Compound  Symmetry  Functional  N(E$_F$) [per eV per atom]
BaLaCo4As4  P4/mmm  DFT (r2SCAN)  0.55
Y$_3$NiSn$_3$  C2/m, #12  DFT (r2SCAN)  0.50
Ni$_3$RhS$_6$  R3, #146  DFT (r2SCAN)  0.24
Sc$_4$Ni$_2$PdAg  R$\bar{3}$m, #166  DFT (r2SCAN)  0.64
YHg$_2$  P6/mmm, #191  DFT (r2SCAN)  0.52
Ba$_2$Fe$_2$N$_3$  Cmce, #64  DFT (r2SCAN)  0.32
Fe$_3$Rh$_2$Pt  P4/mmm, #123  DFT (r2SCAN)  0.52
Mg$_2$Au$_3$Al  Cmmm, #65  DFT (r2SCAN)  0.26
Y$_8$SiSe$_3$S$_3$  R$\bar{3}$m, #166  DFT (r2SCAN)  0.38
FeCu$_3$  R$\bar{3}$m, #166  DFT (r2SCAN)  0.45
ScNb$_2$C$_3$  Pnma, #62  DFT (r2SCAN)  0.24
Ba$_3$Ir$_2$Sn$_4$  C2/m, #12  DFT (r2SCAN)  0.53
Ag$_{12}$Zn$_3$Ga  P4/mmm, #123  DFT (r2SCAN)  0.27
K$_2$Cu$_3$CdF$_{12}$  R$\bar{3}$m, #166  DFT (r2SCAN)  0.22
Ba$_6$RhPtAu$_2$  R3, #146  DFT (r2SCAN)  0.69
Rb$_3$Sc$_2$HfTe$_6$  C2/m, #12  r²SCAN+rVV10  0.45
ZnRh$_5$Ca$_2$B$_2$  P4/mbm  DFT (r2SCAN)  0.33
Pd3Pt3Ga2  Pmmm  DFT (r2SCAN)  0.87
BaMg2In  P4/nmm  DFT (r2SCAN)  0.56
BaGe$_3$  P6$_3$/mmc, #194  DFT (r2SCAN)  0.34
SrMnRuGe2  I-4m2  DFT (r2SCAN)  0.39
Sc$_4$GeC$_2$Bi  P$\bar{6}$m2, #187  DFT (r2SCAN)  0.33
GaHf$_5$S$_8$  C2/m, #12  DFT (r2SCAN)  0.52
Sr2Cu2Ga3  C2/m  DFT (r2SCAN)  0.36